Calculated properties

r²SCAN predicts that CoZn in I41/amd (remark: the magnetic order is undecided) has a magnetic moment of 1.6 μB/formula unit. r²SCAN gives Sb4O4Se3 in Amm2 a net moment of 0.00 μB/formula unit. r²SCAN gives Fe8Ge2Si9 in P4/mmm a magnetic moment per formula unit of 0.00 μB. r²SCAN gives RhSn2 in Cmce a total magnetic moment of 0.00 μB/formula unit. r²SCAN+D4 predicts that As2P12Se6 in P1 has a total spin moment of 0.00 μB per formula unit. r²SCAN+rVV10 predicts that Ti3B2C2 in R-3m has a net moment of 0.00 μB per formula unit. PBE+U predicts that MgAgAs-type ErNiSb (remark: other calculations of this phase find no net moment) has a net magnetic moment of 3.00 μB/formula unit. BEEF-vdW predicts that MnPt in P4/mmm (remark: in its own antiferromagnetic order) has a magnetic moment of 0.00 μB per formula unit. r²SCAN gives C15 CuBe2 a total spin moment of 0.00 μB/formula unit. r²SCAN predicts that Ta3Si2 in P4/mbm has a magnetic moment of 0.00 μB/formula unit. r²SCAN+rVV10 gives LaOs2B2 in Fddd a total spin moment of 0.00 μB/formula unit. r²SCAN+U gives Na3Fe2CrO6 in C2/m (remark: the magnetic order is undecided) a net moment of 0.00 μB per formula unit. PBE gives Lu2Ni12P7 in P-6 a magnetic moment per formula unit of 0.00 μB. HSE06 predicts that Zr2TiAuN in P4/mmm (remark: other calculations of this phase find no net moment) has a total magnetic moment of 1.26 μB per formula unit. r²SCAN gives NiTi2O5 in Cmcm a net magnetic moment of 0.00 μB/formula unit. r²SCAN+rVV10 gives wurtzite MgSe in P63mc a total spin moment of 0.00 μB per formula unit. r²SCAN predicts that Ti2BeB3 in P6/mmm has a magnetic moment of 0.00 μB per formula unit. r²SCAN+U predicts that NaCuVF7 in C2/c has a net magnetic moment of 0.00 μB per formula unit. PBE+U gives Ti2Mn3O8 in Cmce (remark: another spin order may be lower) a net magnetic moment per formula unit of 3.00 μB. r²SCAN predicts that MnFeIr6 in P4/mmm has a total spin moment of 0.71 μB per formula unit. rev-vdW-DF2 gives Y3C4I2 in Cmc21 a magnetic moment of 0.00 μB per formula unit. r²SCAN gives WFe4Ni15 in P4/mmm a total magnetic moment of 0.00 μB per formula unit. r²SCAN+rVV10 predicts that Cs2NiBr6 in Fm-3m has a net magnetic moment of 0.00 μB per formula unit. r²SCAN+U predicts that KV3O5 in P-1 has a net magnetic moment per formula unit of 0.00 μB. r²SCAN gives Mn2FeGaAl2 in Pmmm a magnetic moment per formula unit of 0.00 μB. WC predicts that Ni2TiO4 in Fd-3m has a net magnetic moment per formula unit of 4.00 μB. r²SCAN predicts that Hf3N4 in C2/m has a total magnetic moment of 0.00 μB/formula unit. LDA+U gives MnNiF6 in R-3 a magnetic moment per formula unit of 5.00 μB. vdW-DF3-opt2 gives HfRh in Pm-3m a total spin moment per formula unit of 0.00 μB. r²SCAN+U predicts that ZnNiZrO4 in P4122 has a total magnetic moment of 0.00 μB per formula unit. PBE predicts that LiBaGdTe3 in Cmcm has a magnetic moment of 0.00 μB per formula unit. HSE06 predicts that KGa5SnP6 in R3m has a net moment of 0.00 μB/formula unit.